Calculated properties

[r2SCAN] hexagonal Ba2Sr3In5Sn [No. 187]: states at the Fermi level = 0.31 per eV per atom
[r2SCAN] orthorhombic Mg2Zn3Ga3 [No. 47]: states at the Fermi level = 0.29 per eV per atom
[r2SCAN] tetragonal Ba5Ca2Nb3O15 [No. 87]: states at the Fermi level = 0.30 per eV per atom
[r2SCAN] orthorhombic CoAuSnSe3 [No. 63]: states at the Fermi level = 0.28 per eV per atom
[r2SCAN] B19 VPt [Pmma]: states at the Fermi level = 0.48 per eV per atom
[r2SCAN] orthorhombic V6CrMn [No. 38]: states at the Fermi level = 0.87 per eV per atom
[r2SCAN] Heusler Pd2TiSn [No. 225]: states at the Fermi level = 0.57 per eV per atom
[r2SCAN] tetragonal FeNi3Pt12 [No. 123]: states at the Fermi level = 1.25 per eV per atom
[r2SCAN] cubic BiPtS [No. 198]: states at the Fermi level = 0.47 per eV per atom
[r2SCAN] monoclinic MgPd3P2 [No. 12]: states at the Fermi level = 0.28 per eV per atom
[r2SCAN] Sr2Au4Zn3Si [P-4m2]: states at the Fermi level = 0.31 per eV per atom
[r2SCAN+rVV10] triclinic AgRh2F12 [No. 2]: states at the Fermi level = 0.17 per eV per atom
[r2SCAN] Y2Pt4Ga3Si [P-4m2]: states at the Fermi level = 0.29 per eV per atom
[r2SCAN] tetragonal SrY4Ag5 [No. 123]: states at the Fermi level = 0.62 per eV per atom
[r2SCAN+U] cubic Cu3ZnCo4O12 [No. 204]: states at the Fermi level = 0.33 per eV per atom
[r2SCAN] orthorhombic Ti2AuGa3 [No. 44]: states at the Fermi level = 0.31 per eV per atom